Formula, Symmetry, Functional, Remark, Result
Hf3Rh2C2, I4/mmm, DFT (r2SCAN), -, net moment per formula unit 0.00 μB
GaMnRh2, Fm-3m, AM05, other calculations of this phase find no net moment, magnetic moment 4.09 μB/formula unit
Mn2K4Cs2O7, Pc, DFT (r2SCAN), -, total magnetic moment 0.00 μB per formula unit
Sb4SiSe4, P-3m1, r2SCAN+rVV10, -, net magnetic moment 0.00 μB per formula unit